Q: What does r²SCAN give for Cu₈In₃Sn (space group R3m)?
A: The formation energy is 0.00 eV per atom.

Q: What does r²SCAN+SOC give for Cu₂In₂SiS₆ (space group Cc) (remark: The undoped crystal's own electrons and holes change the coefficient by 10 μV/K or more up to 10¹⁸ per cm³ at 600 K and up to 10¹⁹ at 900 K, and the second set's often at heavier doping and lower temperature too. Those values, of which some even have their sign reversed, hang on the gap, and on giving electrons and holes the same relaxation time. r2SCAN usually makes a gap too narrow. HSE06 gives these bands a gap of 1.69 eV)?
A: The undoped conductivity over relaxation time (600 K) is 0.0038 ×10¹⁸ per Ω m s and the undoped conductivity over relaxation time (900 K) is 0.088 ×10¹⁸ per Ω m s.

Q: What does B3LYP give for K₃Cr₂P₃S₁₂ (space group P2₁/c) (remark: it relaxed far from the starting structure)?
A: The spin moment of Cr is 2.81 μB.

Task: estimate the r²SCAN result for Zr4BN2 (space group Cmcm).
Answer: calculated band gap 0.00 eV

Q: What does r²SCAN give for Nb₆Zn₇ (space group R3̄m)?
A: The mean Bader basin volume (Nb) is 16.8 Å³ and the mean Bader basin volume (Zn) is 14.2 Å³.

Task: estimate the HSE result for Hg₄SiTe₆ (space group P2₁3).
Answer: calculated band gap 0.43 eV

Q: What does r²SCAN give for Pb₂SeS (space group R3̄m)?
A: The bulk modulus is 54 GPa.

Q: What does r²SCAN give for Ti₄As₃ (space group I4̄3d)?
A: The density is 6.15 g/cm³, the energy above competing phases is 39 meV/atom, the cohesive energy is 4.90 eV/atom and the states at Fermi level is 0.84 per eV per atom.

Q: What does r²SCAN give for Ag₂Zn₂SiO₅ (space group P2₁/c)?
A: The magnetic moment is 0.00 μB per atom.

Q: What does HSE give for K₂PuHfSe₄ (space group P2/m)?
A: The calculated band gap is 0.00 eV.

Task: estimate the r²SCAN result for TiCoRhZn (space group F-43m).
Answer: volume 13.0 Å³ per atom

Task: estimate the GGA-PBEsol result for Nb₃Cr₃N (space group Fd3̄m).
Answer: magnetic moment 0.00 μB per atom

Q: What does r²SCAN give for Co₂Ni₂Ir₅ (space group C2/m)?
A: The volume is 12.9 Å³ per atom.

Task: estimate the PET-MAD-S 1.6 (machine-learned potential) result for NaHg₂GaS₄ (space group I4̄2m).
Answer: formation energy -0.69 eV per atom

Task: estimate the GGA-PBEsol result for Hf₂FeIr₃ (space group Cmmm) (+0.75% uniaxial strain along [001]).
Answer: magnetic moment 0.33 μB per atom

Task: estimate the r²SCAN result for Hf₅Zr (space group P6̄2m).
Answer: elastic constant (C11) 185 GPa, elastic constant (C12) 71.1 GPa, elastic constant (C13) 65.4 GPa, elastic constant (C33) 197 GPa and elastic constant (C44) 56.1 GPa

Task: estimate the r²SCAN result for Y₄NiAl (space group F4̄3m).
Answer: nearest neighbours (Y–Ni) 2.79 Å, nearest neighbours (Al–Al) 2.93 Å and nearest neighbours (Y–Al) 3.29 Å

Q: What does r²SCAN+rVV10 give for the Sr₄CaTe₅(0 0 1) surface (space group I4/mmm) (top layer SrTe, then SrTe and CaTe)?
A: The surface energy is 0.43 J/m².

Q: What does r²SCAN give for Ca3Mg2Cu2As4 (space group P-3m1) (at 600 K)?
A: The frequency below which heat is carried in 100 nm grains (50%) is 75 cm-1 and the frequency below which heat is carried in 100 nm grains (90%) is 140 cm-1.

Q: What does HSE give for Tiᵢ in a-Ti₀.₃₃₃₃O₀.₆₆₆₇ (remark: this method failed its lab check; a learned potential made the glass)?
A: The standard deviation over sites of the transition level above valence band (+4/+3) is 0.33 eV.

Task: estimate the r²SCAN result for the (0001) surface of SrRh2O6 (space group P-31m) (ending in half a plane of Sr over 3 O).
Answer: moment within spheres of topmost atoms (Rh) 0.73 μB

Task: estimate the r²SCAN result for UIrSi (space group Pnma).
Answer: states at Fermi level with spin-orbit coupling 0.42 per eV per atom

Q: What does r²SCAN give for YCuZnAs₂ (space group P3m1)?
A: The elastic constant (C11) is 169 GPa, the elastic constant (C12) is 48.7 GPa, the elastic constant (C13) is 46.3 GPa, the elastic constant (C33) is 159 GPa, the elastic constant (C44) is 16.6 GPa and the elastic constant (C14) is 4.7 GPa.

Task: estimate the r²SCAN result for AlB2-type ScB2 (space group P6/mmm).
Answer: plasma frequency 5.57 eV, rms Fermi velocity 6.49 ×10⁵ m/s, resistivity times mean free path 10.6 ×10⁻¹⁶ Ω m², lowest plasma frequency 5.32 eV, highest plasma frequency 5.69 eV and resistivity times mean free path along best axis 9.97 ×10⁻¹⁶ Ω m²

Task: estimate the r²SCAN and HSE06 result for La₂AgPtO₆ (space group C2/m).
Answer: electronic permittivity 6.92, ionic permittivity 14.8, refractive index 2.63, birefringence 0.584, reflectance below the gap 0.202 and electronic polarisability 21.9 Å³ per formula unit

Task: estimate the r²SCAN+rVV10 with HSE06 band edges result for Mo(110)/rock salt-type LiF(001).
Answer: electron barrier 5.81 eV

Q: What does r²SCAN give for KSr₃RuO₆ (space group R3̄c)?
A: The largest atomic moment is 1.57 μB, the magnetisation is 0.00 T and the lead of parallel spins over the best other order is -14 meV per magnetic atom.

Q: What does HSE give for Cu(OH)F (space group P2₁/c)?
A: The calculated band gap is 4.26 eV.

Q: What does r²SCAN and r²SCAN+rVV10 give for orthorhombic Ga₂Se₃?
A: The highest polar longitudinal frequency is 306 cm-1.

Q: What does r²SCAN+SOC give for the (11-20) surface of LaPt4CuGa2 (space group R-3m) (10.6 Å film)?
A: The work function is 4.46 eV.

Q: What does r²SCAN+U give for Bi₂NiMnO₆ (space group R3)?
A: The hole mass (in the ab plane) is 3.4 m_e and the hole mass (along c) is 2.3 m_e.

Q: What does r²SCAN give for La₅Mg (space group P6̄2m)?
A: The reflectance (450 nm) is 69 %, the reflectance (550 nm) is 74 %, the reflectance (633 nm) is 73 % and the reflectance (650 nm) is 72 %.